DFT results

When Sn2AgKBr6 (No. 1) is calculated with r2SCAN+rVV10, the heat of formation is -0.95 eV per atom.
When InSc3O (No. 221) is calculated with PBEsol, the heat of formation is -1.59 eV per atom.
We ran PBEsol on RuIrW2 (No. 123) and found that its heat of formation is -0.12 eV per atom.
We ran r2SCAN+rVV10 on GaYLaN3 (No. 15) and found that its heat of formation is -1.37 eV per atom.
We ran MACE-MPA-0 (machine-learned potential) on RhTa2Zr2 (No. 139) and found that its heat of formation is -0.33 eV per atom.
When orthorhombic InYO3 is calculated with PBEsol, the heat of formation is -2.60 eV per atom.
We ran vdW-DF3-opt2 on AgHg2GaS4 (I-42m) (remark: doubtful: it includes the strain energy of another functional's geometry) and found that its heat of formation is -0.38 eV per atom.
We ran LDA on Rb2HfCl4Br2 (I4/mmm) and found that its heat of formation is -2.11 eV per atom.